PET-OMat-S (machine-learned potential) gives MgSe [I-4m2, tetragonal] a volume of the conventional unit cell of 107.9 Å³ and a number of atoms in the cell of 4. r2SCAN+rVV10 gives IrSi2 [Pnnm] a volume of the conventional unit cell of 92.84 Å³ and a number of formula units Z of 2. PBE gives Cs<sub>2</sub>NaAlF<sub>6</sub> [R-3m, rhombohedral] a volume of the conventional unit cell (hexagonal axes, 60 atoms) of 1042 Å³. HSE06 predicts that TiO2-II [Pbcn] has a volume of the conventional unit cell of 121.3 Å³, a number of atoms in the cell of 12 and a volume per atom of 10.11 Å³. PBEsol gives VCr6 [C2/m] a volume of the conventional unit cell (14 atoms) of 158.9 Å³ and a volume per atom of 11.35 Å³. r2SCAN gives U<sub>3</sub>O<sub>7</sub> [Immm, orthorhombic] a volume of the conventional unit cell of 235.2 Å³ and a number of atoms in the cell of 20. PBEsol predicts that HfCoP [Pnma, orthorhombic] has a volume of the conventional unit cell (12 atoms) of 158.2 Å³ and a volume per atom of 13.18 Å³. PET-OMat-S (machine-learned potential) predicts that CdZn<sub>2</sub>SeTe<sub>2</sub> [P2, monoclinic] has a volume of the conventional unit cell (6 atoms) of 159.2 Å³. MACE-MPA-0 (machine-learned potential) predicts that eta-Hf<sub>3</sub>N<sub>2</sub> [R-3m, rhombohedral] has a volume of the conventional unit cell (hexagonal axes, 15 atoms) of 208.5 Å³. r2SCAN predicts that Zr<sub>2</sub>CdIn [Cmmm, orthorhombic] has a volume of the conventional unit cell (8 atoms) of 173.1 Å³. PET-OMat-S+D3(BJ) (machine-learned potential) gives orthorhombic ZnSnN<sub>2</sub> [Pna2<sub>1</sub>, orthorhombic] a volume of the conventional unit cell of 217.7 Å³, a number of formula units Z of 4 and a volume per atom of 13.61 Å³. r2SCAN predicts that Tl5NpO6 [C2/m] has a volume of the conventional unit cell of 471.6 Å³ and a number of atoms in the cell of 24. PBEsol predicts that TaMoIr<sub>2</sub> [I-4m2, tetragonal] has a volume of the conventional unit cell of 121.1 Å³ and a number of formula units Z of 2. r2SCAN predicts that LiMg<sub>2</sub>In<sub>3</sub> [Cmmm, orthorhombic] has a volume of the conventional unit cell of 524.6 Å³ and a number of atoms in the cell of 24. PBE predicts that Pt3Rh5 [I4/mmm] has a volume of the conventional unit cell (16 atoms) of 234.1 Å³. PET-MAD-S 1.6 (machine-learned potential) predicts that BeZn<sub>4</sub>S<sub>3</sub>Se<sub>2</sub> [I-4m2, tetragonal] has a volume of the conventional unit cell (Z = 2) of 393.8 Å³.